## trigonal BaNi₂F₆ (P-31m)
hybrid DFT (HSE06) results
Λ at κ_cum/κL = 0.5 (HSE06 phonon BTE, 300 K): 19.8 nm
four-phonon scattering fraction for heat-carrying phonons at 300 K (BTE, HSE06): 9.8 %
κL/κL,bulk for a grain size of 50 nm (HSE06, 300 K): 68.1 %

## cubic Gd₃GaO (Pm-3m)
hybrid DFT (HSE06) results
Λ at κ_cum/κL = 0.5 (HSE06 phonon BTE, 300 K): 16.8 nm
four-phonon scattering fraction for heat-carrying phonons at 300 K (BTE, HSE06): 11.8 %